Simulation summary

Compound, Space group, Method, Result
Rb3NaAg2Sb2, Pm, r²SCAN+rVV10, distance to the convex hull 29 meV/atom; cohesive energy of the solid 2.37 eV atom⁻¹; density 4.46 g cm⁻³; formation energy with SOC -0.428 eV atom⁻¹
C15H11BrO2S, P-1, r²SCAN+rVV10, distance to the convex hull 243 meV/atom; cohesive energy of the solid 5.12 eV atom⁻¹; density 1.77 g cm⁻³
Na4AlCr3O8, R-3m, r²SCAN+U, distance to the convex hull 10 meV/atom; density 4.19 g cm⁻³
Cu6TaVSe8, P-4m2, r²SCAN, distance to the convex hull 0.0 meV/atom; cohesive energy of the solid 4.10 eV atom⁻¹; density 5.82 g cm⁻³; formation energy with SOC -0.586 eV atom⁻¹
C5H5CuN3O6, C2/c, r²SCAN+rVV10, distance to the convex hull 372 meV/atom; cohesive energy of the solid 4.72 eV atom⁻¹; density 2.16 g cm⁻³
K2Al2O3F2, C2/m, r²SCAN, distance to the convex hull 23 meV/atom; cohesive energy of the solid 5.25 eV atom⁻¹; density 2.60 g cm⁻³
Mg6NiCoO8, P4/mmm, r²SCAN+U, distance to the convex hull 0.0 meV/atom; density 4.37 g cm⁻³
AgMn(IO3)3, P-1, r²SCAN+rVV10, distance to the convex hull 58 meV/atom; cohesive energy of the solid 3.25 eV atom⁻¹; density 5.47 g cm⁻³; formation energy with SOC -0.621 eV atom⁻¹